r2SCAN+rVV10 gives Ga2GeBr8 (C2/m, monoclinic) an electron mass (at 15° from the normal to the bc plane) of 0.45 m_e, an electron mass (along b) of 0.75 m_e and an electron mass (at 15° from c) of 1.7 m_e. r2SCAN+rVV10 predicts that Cs2SiBrCl5 (I4mm) has an electron mass (in the ab plane) of 0.64 m_e and an electron mass (along c) of 0.55 m_e. r2SCAN+U+rVV10 gives Fr2VCl6 (I4/mmm, tetragonal) an electron mass (in the ab plane) of 2.8 m_e and an electron mass (along c) of 5.2 m_e. r2SCAN+rVV10 gives C7H6BFO3 (P-1, triclinic) an electron mass (at 8° from a) of 5.5 m_e, an electron mass (at 7° from the normal to the ac plane) of 14 m_e and an electron mass (at 17° from c) of 28 m_e. r2SCAN+rVV10 gives C13H12F3IN2 (P-1, triclinic) an electron mass (at 2° from [01−1]) of 4.9 m_e, an electron mass (at 10° from [111]) of 27 m_e and an electron mass (at 13° from the normal to the bc plane) of 45 m_e. r2SCAN+U predicts that MnGa2O4 (C2/m) has an electron mass (along c) of 0.29 m_e, an electron mass (along b) of 0.30 m_e and an electron mass (normal to the bc plane) of 0.34 m_e. r2SCAN+rVV10 gives KLiTeCl6 (P312) an electron mass (in the ab plane) of 2.1 m_e and an electron mass (along c) of 1.2 m_e. r2SCAN+rVV10 predicts that H9Si3N (P-1, triclinic) has an electron mass (at 7° from [011]) of 0.66 m_e, an electron mass (at 11° from [1−11]) of 0.69 m_e and an electron mass (at 16° from the normal to the bc plane) of 0.81 m_e. r2SCAN+rVV10 predicts that Ta3SBr7 (Cm) has an electron mass (at 3° from the normal to the ab plane) of 1.6 m_e, an electron mass (along b) of 3.5 m_e and an electron mass (at 3° from a) of 10 m_e. r2SCAN+rVV10 gives BaSn2O2(OH)2 (P2_1/m, monoclinic) an electron mass (at 3° from the normal to the bc plane) of 0.56 m_e, an electron mass (along b) of 0.97 m_e and an electron mass (at 3° from c) of 1.1 m_e. r2SCAN+rVV10 gives Cs2CdCrS4 (Fddd) an electron mass (along b) of 1.5 m_e, an electron mass (along a) of 5.3 m_e and an electron mass (along c) of 19 m_e. r2SCAN meta-GGA gives RbK3(SO4)2 (P-3m1, trigonal) an electron mass (in the ab plane) of 0.66 m_e and an electron mass (along c) of 0.65 m_e.